* CaMn2O4 in Pbcm: r2SCAN+U formation enthalpy -2.47 eV atom⁻¹
* LiAg2PO4 in I-4: r2SCAN meta-GGA formation enthalpy -1.68 eV atom⁻¹
* PtRh2 in Cmcm, no. 63: r2SCAN meta-GGA formation enthalpy 0.05 eV atom⁻¹
* LaPdZn2Al in Imm2, no. 44: r2SCAN meta-GGA formation enthalpy -0.58 eV atom⁻¹